Computed values

Task: estimate the HSE06 result for CsAgPdBr6 (space group P312).
Answer: calculated band-gap energy 1.4 eV

Q: What does OFR2 give for Ti3Se4Te2 (space group C2/m) (remark: doubtful: it includes the strain energy of another functional's geometry)?
A: The formation energy per atom is -1.1 eV atom⁻¹.

Q: What does r2SCAN give for K3Ca2TcO6 (space group C2/m)?
A: The me* (DOS) is 21 m₀, the effective density of states for electrons at T = 300 K is 2.5e+21 per cm³, the CB1–CB2 separation within the CBM spin channel is 0.76 eV, the effective mass of holes is 7.3 m₀, the density of states effective mass of holes is 9.5 m₀ and the NV (300 K) is 7.3e+20 per cm³.

Task: estimate the r2SCAN result for CaPd2Cu3 (space group P6/mmm).
Answer: orbital-resolved DOS at EF for Ca 3d (eV⁻¹ per Ca atom) 0.19, orbital-resolved DOS at EF for Pd 4d (eV⁻¹ per Pd atom) 0.17 and orbital-resolved DOS at EF for Cu 3d (eV⁻¹ per Cu atom) 0.093

Task: estimate the r²SCAN+rVV10 and r²SCAN result for Ba3SnP3 (space group P21/c).
Answer: electron Fröhlich parameter αe 1.48, electron polaron stabilization energy 35 meV, electron-polaron mass m_pol 0.94 m₀, hole polaron coupling constant (Froehlich alpha) 1.31, hole-polaron binding energy Eb 31 meV and polaron-renormalised hole mass 0.67 m₀

Task: estimate the r2SCAN result for ZrOSe (space group P213).
Answer: maximum phonon frequency 571 1/cm, highest Γ-point LO phonon wavenumber 571 1/cm, mean vibrational frequency 257 1/cm, TD derived from the average phonon frequency 493 K, largest phonon DOS gap 109 1/cm and ZPVE 47.8 meV per atom

Q: What does RPBE give for the (11-20) surface plane of CePd2In (space group P63/mmc)?
A: The DFT-RPBE adsorption energy Ead of molecularly adsorbed N2 is -0.09 eV.

Q: What does r²SCAN+rVV10 give for C10H6N8 (space group P21/c)?
A: The effective mass of holes in the b direction is 4.3 m₀ and the hole effective mass at 18 degrees from the direction perpendicular to the bc plane is 47 m₀.

When Co2C (Pnnm) is measured, the density is 7.67 g/cm³ (X-ray density).
Q: What does r2SCAN give for Co2C (space group Pnnm)?
A: The calculated density is 7.98 g/cc, the energy above the convex hull of competing phases is 251 meV per atom, the cohesive energy (E_coh) is 5.44 eV atom⁻¹ and the density of states at the Fermi level is 0.46 per eV per atom.

Task: estimate the r²SCAN+rVV10 result for Ca5Sn2Bi6 (space group Pbam).
Answer: orbital-resolved DOS at EF for Ca 3d (eV⁻¹ per Ca atom) 0.010, orbital-resolved DOS at EF for Sn 5s (eV⁻¹ per Sn atom) 0.014, orbital-resolved DOS at EF for Sn 5p (eV⁻¹ per Sn atom) 0.008, orbital-resolved DOS at EF for Bi 6s (eV⁻¹ per Bi atom) 0.001 and orbital-resolved DOS at EF for Bi 6p (eV⁻¹ per Bi atom) 0.025

Q: What does r²SCAN+rVV10 give for CsGdMgTe3 (space group Cmcm)?
A: The dNN(Mg–Te) is 2.75 Å, the dNN(Gd–Te) is 3.13 Å and the dNN(Cs–Te) is 3.82 Å.

Task: estimate the r²SCAN + SOC result for SrIBr2 (space group C2/m).
Answer: magnitude of the valence-band spin splitting 0.00 meV, valence-band spin-splitting coefficient α 0.00 eV Å, spin-orbit-induced spin splitting in the conduction band 0.00 meV and conduction band spin splitting parameter αc 0.00 eV Å